ordered Sn0.25Si0.75 (space group P-6m2), +0.5% [0001] uniaxial strain by GFN1-xTB (tight binding) -> energy difference ΔE with respect to the unstrained lattice 0.272 meV per atom, uniaxial stress (tension positive) 0.595 GPa
As2GeSe5 (space group P21/c) by r2SCAN+rVV10 -> crystal density 4.67 g cm⁻³, E_compound − E_competing phases 6 meV per atom, E_coh per atom 3.15 eV/atom
AgAu4La2Si3 (space group P-4m2) by DFT (r2SCAN) -> atomic volume 20.4 Å³ per atom
GaS2Sc6Te3 (space group C2/m) by DFT (r2SCAN) -> free-carrier plasma frequency 3.36 eV, rms band velocity at the Fermi level 4.49 ×10⁵ m/s, ρ_0λ product 20.0 ×10⁻¹⁶ Ω m², smallest intraband plasma frequency 2.02 eV, max. plasma freq. 3.91 eV, best-axis ρλ 14.6 ×10⁻¹⁶ Ω m²
Cd2HgS2Se (space group P3m1) by r2SCAN+rVV10 -> bulk modulus B_0 59 GPa
Ba3O12Ta4 (space group Im-3m) by DFT (r2SCAN) -> unsigned quadrupole coupling constant (QCC) of Ta 537 MHz, maximum tantalum nuclear quadrupole resonance (NQR) frequency 115 MHz, V_zz(O) 2.04 ×10²¹ V/m², asymmetry parameter of the electric field gradient at O 0.60, unsigned quadrupole coupling constant (QCC) of O 1.27 MHz, maximum oxygen nuclear quadrupole resonance (NQR) frequency 0.358 MHz
As2BaO8Ti (space group P-3) by hybrid DFT (HSE06) (remark: doubtful) -> directionally averaged hole effective mass (harmonic mean) 1.808 m_e
NbRu2Al (space group Fm-3m), +1.6% uniaxial strain along [001], other dimensions held by DFT-PBEsol -> lowest q = 0 optical phonon frequency ν_opt (minus sign if imaginary) 192.3 cm^-1
FrNbO8V2 (space group P-3m1) by r2SCAN+U -> phonon free energy at 50 K 67 meV per atom, phonon free energy at 100 K 63 meV per atom, phonon free energy at 200 K 49 meV per atom, phonon free energy at 298 K 27 meV per atom, phonon free energy at 600 K -75 meV per atom, phonon free energy at 1000 K -265 meV per atom
Ir2ZrIn (space group I4/mmm) by DFT (r2SCAN) -> absorption cross section per unit volume of a small sphere in water from 400 to 700 nm 11 μm²/μm³, absorption cross section per unit volume of a small sphere in water from 700 to 1350 nm 3.0 μm²/μm³
Ba2Pt4Sn3Zn (space group P-4m2), 119Sn Mössbauer effect by DFT (r2SCAN) -> site-averaged isomer shift δ_IS (CaSnO3 or SnO2 reference) 1.78 mm/s
Ac3Bi2Te (space group Immm) by r2SCAN+rVV10 -> Ac 6d projected DOS at the Fermi level (states/eV per Ac atom) 0.51, Ac 5f projected DOS at the Fermi level (states/eV per Ac atom) 0.066, Bi 6s projected DOS at the Fermi level (states/eV per Bi atom) 0.002, Bi 6p projected DOS at the Fermi level (states/eV per Bi atom) 0.073, Te 5s projected DOS at the Fermi level (states/eV per Te atom) 0.002, Te 5p projected DOS at the Fermi level (states/eV per Te atom) 0.040
C18H14N2S4 (space group P21/c) by r2SCAN+D4 -> average electron effective mass 3.09 m_e
MgCdS2 (space group P-4m2) by DFT (r2SCAN) -> phonon free energy at 50 K 38 meV per atom, phonon free energy at 100 K 35 meV per atom, phonon free energy at 200 K 18 meV per atom, phonon free energy at 298 K -10 meV per atom, phonon free energy at 600 K -134 meV per atom, phonon free energy at 1000 K -357 meV per atom
HfZr2FeCu2Al3 (space group Amm2) by DFT (r2SCAN) -> atomic volume 16.3 Å³ per atom
Se6SiSn2 (space group Ibam) by G0W0@r2SCAN -> calculated G₀W₀ gap 2.28 eV